- LiNbO3-type NiTiO3: PBEsol+SOC (remark: not the ground state) net moment 2.00 μB/formula unit
- Ni7Sr3N4 in No. 71: DFT-r2SCAN magnetic moment 0.00 μB/formula unit